Calculated properties

## pabstite (BaSnSi3O9), missing oxygen atom (V_{O}), 6k site at (0.42, 0.28, 0.25)
DD-RSH-CAM results
remark: further charges may be stable
transition level above valence band (+2/0): 4.53 eV
transition level below conduction band (+2/0): 3.79 eV

## CePt2Sn2 (P4/nmm, no. 129)
HSE06 results
computed band gap: 0.00 eV
observed: CePt2Sn2 (phase not stated): band gap = 0 eV (a metal, no gap)

## Fe(SO4)2 (C2/m, no. 12)
r²SCAN+U+rVV10 results
density: 3.13 g/cm³

## CaCuCrS3 (P2_1/m, no. 11)
r²SCAN and HSE06 results
highest polar longitudinal frequency: 351 cm-1

## PrCu3Ru4O12 (Im-3)
r2SCAN results
remark: 4f levels left out
net moment without 4f moments: 4 μB per formula unit
magnetisation without 4f moments: 0.22 T
spin polarisation at Fermi level percent without 4f moments: -100

## TlVO3 (Pbcm, no. 57)
r2SCAN results
remark: elastically unstable
elastic constant (C44): 12.2 GPa
elastic constant (C55): -0.6 GPa
elastic constant (C66): 18.2 GPa

## SrLaSbSe4 (Pnma, no. 62)
the study of doping limits (r²SCAN+rVV10, against HSE06's band edges) results
p-type doping limit above the valence-band top: 0.63 eV
n-type doping limit below the conduction-band bottom: 0.80 eV
lower doping limit: 0.63 eV

## Cs2Cu2SnS4 (Ibam, no. 72)
r²SCAN+rVV10 results
formation energy: -0.85 eV/atom

## Ag2BeSnSe4 (I-4)
r²SCAN + SOC results
valence split off energy: 0.23 eV
valence spin splitting: 38 meV
valence spin splitting coefficient α: 0.41 eV Å
conduction spin splitting: 0.00 meV

## Ba3Nb3HO8 (C2/m)
r2SCAN results
largest atomic moment: 0.37 μB
magnetisation: 0.00 T
size of the spin polarisation at Fermi level: 0.00 %
lead of parallel spins over the best other order: -10 meV per magnetic atom

## CsTcO4 (Pnma, no. 62), n-type carriers
r²SCAN + SOC results
remark: The electrons are so heavy that they may hop rather than move in bands, which the calculation assumes
Seebeck coefficient at 900 K (doping 1e+18 per cm³): -846 μV/K
Seebeck coefficient at 900 K (doping 1e+19 per cm³): -647 μV/K
Seebeck coefficient at 900 K (doping 1e+20 per cm³): -449 μV/K
Seebeck coefficient at 900 K (doping 1e+21 per cm³): -251 μV/K

## film of Ir(111) on HfSiO4(100) (zircon type)
r²SCAN+rVV10 results
remark: this method failed a lab check: a work of adhesion's change between two substrates
work of separation: 1.08 J/m²
work of adhesion (at most twice the metal's surface energy): 1.08 J/m²
contact angle: 129 degrees